trigonal SnSi<sub>5</sub>CGe<sub>5</sub> (space group P3m1, no. 156) | PBEsol | near-Fermi-level density of states (DOS, window half-width ≈ 0.4 eV): 0.125 states/eV per atom
monoclinic Al<sub>6</sub>Ni<sub>3</sub>NbTa<sub>2</sub> (space group Cm, no. 8) | r2SCAN+SOC | near-Fermi-level density of states (DOS, window half-width ≈ 0.4 eV): 0.596 states/eV per atom